Simulation summary

Formula & Symmetry & Theory & Result \\
\hline
trigonal RbLaSnBr$_{6}$ & P312 & r²SCAN+SOC & unit cell volume (9 atoms) 376.4 Å³; volume per atom 41.83 Å³ \\
tetragonal BaCe$_{2}$ZnS$_{5}$ & I4/mcm & r²SCAN & unit cell volume (36 atoms) 857.5 Å³ \\
Cu5Si & C2/m & SevenNet-l3i5 (machine-learned potential) & unit cell volume 142.5 Å³; number of formula units Z 2; volume per atom 11.88 Å³ \\
tetragonal YInCu & I4mm & GGA-PBEsol & unit cell volume (Z = 2) 122.2 Å³ \\
trigonal Te & P3221 & GGA-PBEsol & cell volume V 96.19 Å³; number of atoms in the cell 3; volume per atom 32.06 Å³ \\
monoclinic Cd$_{2}$HgTe$_{3}$ & Cc & Stillinger-Weber (force field) & conventional cell volume 813.3 Å³; number of atoms in the cell 24; volume per atom 33.89 Å³ \\
HfSiC2 & Pmn21 & GGA-PBEsol & volume of the unit cell 89.83 Å³; number of atoms in the cell 8; volume per atom 11.23 Å³ \\
monoclinic MgCdZnTe$_{2}$Se & C2 & AM05 & unit cell volume 718.0 Å³; number of atoms in the cell 24 \\